With HSE06 + SOC, we obtain for p-type transport in monoclinic Ag2As3 (space group C2/m, monoclinic) a Seebeck coefficient at 900 K (doping 1e+18 per cm³) of -54 μV/K, a Seebeck coefficient at 900 K (doping 1e+19 per cm³) of 443 μV/K, a Seebeck coefficient at 900 K (doping 1e+20 per cm³) of 311 μV/K and a Seebeck coefficient at 900 K (doping 1e+21 per cm³) of 123 μV/K.

Calculations on N on O's site in KErO2 (space group R-3m) with r²SCAN with HSE06 band edges yield a zero phonon line (electron capture at charge 0) of 3.17 eV, a relaxation energy (electron capture at charge 0) of 1.09 eV, a mean phonon energy (electron capture at charge 0) of 44 meV, a lower bound on the Huang Rhys factor (electron capture at charge 0) of 25.0, a classical barrier to nonradiative capture (electron capture at charge 0) of 0.99 eV and an emission peak if radiative (electron capture at charge 0) of 2.08 eV.

With r²SCAN+rVV10, we obtain for monoclinic CsKSiTeS2 (space group C2/m, monoclinic) a field gradient Vzz (Cs) of 2.79 ×10²¹ V/m², a field gradient's asymmetry (Cs) of 0.16, a quadrupole coupling size (Cs) of 0.231 MHz, a highest NQR line (Cs) of 0.049 MHz, a field gradient Vzz (K) of 1.38 ×10²¹ V/m² and a field gradient's asymmetry (K) of 0.55.

With r²SCAN shifted to the HSE06 gap, we obtain for hexagonal La2O2Te (lanthanum oxytelluride) (space group P6_3/mmc, hexagonal) a refractive index at long wavelengths of 2.40, an electronic permittivity of 5.77, a refractive index at 589 nm of 2.58, a birefringence at long wavelengths of 0.119, a birefringence at 589 nm of 0.087 and an onset of direct absorption at 1 per μm of 2.34 eV.